According to PBEsol, Li$_{3}$MoO$_{3}$F$_{3}$ (R3) has a frequency of the lowest Γ-point optical mode (negative values denote imaginary frequencies) of 153.6 cm-1, an ε$_{∞}$ (isotropic average) of 3.002, a mean long-wavelength refractive index of 1.733 and a signed birefringence (n$_{ε}$ − n$_{ω}$) of -0.138.
At the MACE-MPA-0 (machine-learned potential) level, SrYAgSe$_{3}$ (Cmcm) shows a frequency of the lowest Γ-point optical mode (negative values denote imaginary frequencies) of 40.94 cm-1.
According to PET-OMat-S (machine-learned potential), Sc$_{3}$Zn$_{2}$Ga (P$\bar{3}$m1) (ε$_{biax}$ = +0.8% in the (0001) plane) has a frequency of the lowest Γ-point optical mode (negative values denote imaginary frequencies) of 100.0 cm-1.
At the LDA level, orthorhombic TiPd martensite (ε$_{biax}$ = +2.4% in the (100) plane) shows a frequency of the lowest Γ-point optical mode (negative values denote imaginary frequencies) of 68.27 cm-1.